DFT results

compound & space group & method & result \\
\hline
ScV6Ga6 & Immm & r2SCAN meta-GGA & V–V nearest-neighbor distance 2.57 angstrom; V–Ga nearest-neighbor distance 2.63 angstrom; Sc–Ga nearest-neighbor distance 2.76 angstrom \\
TiFe₆Al₅ & C2/m & r2SCAN meta-GGA & Fe–Al nearest-neighbor distance 2.43 angstrom; Fe–Fe nearest-neighbor distance 2.43 angstrom; Ti–Fe nearest-neighbor distance 2.52 angstrom \\
Tl2AgCdBr5 & Cmc21 & r2SCAN+rVV10 & Ag–Br nearest-neighbor distance 2.58 angstrom; Cd–Br nearest-neighbor distance 2.77 angstrom; Tl–Br nearest-neighbor distance 3.20 angstrom \\
LaNiAsO & P4/nmm & r2SCAN meta-GGA & Ni–As nearest-neighbor distance 2.33 angstrom; La–O nearest-neighbor distance 2.38 angstrom \\
Li₃AgCl₄ & Pmn2₁ & r2SCAN meta-GGA & Li–Cl nearest-neighbor distance 2.36 angstrom; Ag–Cl nearest-neighbor distance 2.59 angstrom \\
Ni₉SnGe₂ & P4/mmm & r2SCAN meta-GGA & Ni–Ge nearest-neighbor distance 2.48 angstrom; Ni–Ni nearest-neighbor distance 2.49 angstrom; Ni–Sn nearest-neighbor distance 2.54 angstrom \\
BaGe₂O₂N₂ & Pbcn & r2SCAN meta-GGA & Ge–O nearest-neighbor distance 1.73 angstrom; Ge–N nearest-neighbor distance 1.84 angstrom; Ba–O nearest-neighbor distance 2.80 angstrom \\
CaMgAg2Au4 & R-3m & r2SCAN meta-GGA & Mg–Au nearest-neighbor distance 2.71 angstrom; Ag–Au nearest-neighbor distance 2.83 angstrom; Ca–Au nearest-neighbor distance 2.98 angstrom \\
CaInNpCl₆ & P3̄1c & r2SCAN+U & Ca–Cl nearest-neighbor distance 2.74 angstrom; Np–Cl nearest-neighbor distance 2.77 angstrom; In–Cl nearest-neighbor distance 3.21 angstrom \\
La₂RhGa₂ & C2/m & r2SCAN meta-GGA & Rh–Ga nearest-neighbor distance 2.53 angstrom; La–Rh nearest-neighbor distance 3.02 angstrom; La–Ga nearest-neighbor distance 3.07 angstrom \\
C₁₁H₁₁CdN₃O₈ & P1̄ & r2SCAN+rVV10 & C–C nearest-neighbor distance 1.37 angstrom; Cd–N nearest-neighbor distance 2.23 angstrom \\
Ce₂Mn₃Cu₉P₇ & P6̄ & r2SCAN meta-GGA & Cu–P nearest-neighbor distance 2.31 angstrom; Mn–P nearest-neighbor distance 2.46 angstrom; Ce–P nearest-neighbor distance 2.96 angstrom \\
La4GeP2 & Cmcm & r2SCAN+rVV10 & La–P nearest-neighbor distance 2.88 angstrom; La–Ge nearest-neighbor distance 3.05 angstrom \\
MnPa6Cl15 & Fmm2 & r2SCAN+U+rVV10 & Mn–Pa nearest-neighbor distance 2.36 angstrom; Pa–Cl nearest-neighbor distance 2.70 angstrom \\
KMnSnCl5 & C2/c & r2SCAN+U+rVV10 & Mn–Cl nearest-neighbor distance 2.36 angstrom; Sn–Cl nearest-neighbor distance 2.73 angstrom; K–Cl nearest-neighbor distance 3.05 angstrom \\
Sr3CaBr6Cl2 & C2/m & r2SCAN+rVV10 & Ca–Br nearest-neighbor distance 2.88 angstrom; Sr–Cl nearest-neighbor distance 2.90 angstrom \\
La₂CoGe₂ & C2/m & r2SCAN meta-GGA & Co–Ge nearest-neighbor distance 2.44 angstrom; La–Ge nearest-neighbor distance 3.05 angstrom \\
Ag₄AuGa & Amm2 & r2SCAN meta-GGA & Ag–Ga nearest-neighbor distance 2.83 angstrom; Ag–Ag nearest-neighbor distance 2.84 angstrom; Ag–Au nearest-neighbor distance 2.89 angstrom \\
GaAl₅ & Cmmm & r2SCAN meta-GGA & Al–Al nearest-neighbor distance 2.80 angstrom; Ga–Al nearest-neighbor distance 2.83 angstrom \\
Li₄CaP₂ & R3̄m & r2SCAN meta-GGA & Li–P nearest-neighbor distance 2.44 angstrom; Ca–P nearest-neighbor distance 3.08 angstrom \\
Ta₃Ru₄Zn & Pmmm & r2SCAN meta-GGA & Ta–Ru nearest-neighbor distance 2.62 angstrom; Ru–Zn nearest-neighbor distance 2.70 angstrom \\
PdCu5Au6 & Cmmm & r2SCAN meta-GGA & Cu–Au nearest-neighbor distance 2.66 angstrom; Pd–Au nearest-neighbor distance 2.76 angstrom \\
Ca₃Pd₂Au & P4/mmm & r2SCAN meta-GGA & Ca–Pd nearest-neighbor distance 3.04 angstrom; Ca–Au nearest-neighbor distance 3.11 angstrom \\
PrCu2Si2 & I4/mmm & r2SCAN meta-GGA & Cu–Si nearest-neighbor distance 2.41 angstrom; Pr–Si nearest-neighbor distance 3.14 angstrom \\